Computed values

| Formula | Symmetry | Functional | Remark | Mean static permittivity | Mean polar phonon [meV] | Mean phonon [meV] | observed |
|---|---|---|---|---|---|---|---|
| wurtzite CdS | P6_3mc, no. 186 | DFT-r2SCAN | - | 8.8 | 37 | 22 | static permittivity 9.53 (300 K, for longitudinal acoustic mode) |
| monoclinic Cu2GeS3 | - | DFT-r2SCAN | - | 13.9 | 37 | 26 | - |
| AgAuP3 | C2/m | DFT-r2SCAN | By 300 K the gap moves by over half of itself, which is too much for a theory of second order | 16.0 | 8 | 28 | - |